r²SCAN run on Ag2Al2TeSe3 [C2] finished: mean electron effective mass = 0.16 m_e